DFT results

Task: estimate the r2SCAN+U+rVV10 result for (VO)2(SO4)2·H2O in P-1.
Answer: bulk modulus 47 GPa

Task: estimate the DFT-r2SCAN result for Ba3Al10TiO20 in C2/m.
Answer: bulk modulus 134 GPa

Q: What does DFT-r2SCAN give for monoclinic Al2Ge2O7 in P21/c?
A: The bulk modulus is 133 GPa.

Q: What does DFT-r2SCAN give for tetragonal CrRh6Al in P4/mmm?
A: The bulk modulus is 238 GPa.

Q: What does vdW-DF-cx give for ZrIr2Au in P4/mmm?
A: The bulk modulus is 258 GPa.

Task: estimate the DFT-r2SCAN result for Cr5Ge3C in P63/mcm.
Answer: bulk modulus 70 GPa

Task: estimate the DFT-r2SCAN result for tetragonal BaZnGa2Al in I-4m2.
Answer: bulk modulus 56 GPa

Q: What does r2SCAN+rVV10 give for tetragonal ordered Cd0.5Zn0.5Te in P-4m2?
A: The bulk modulus is 47 GPa.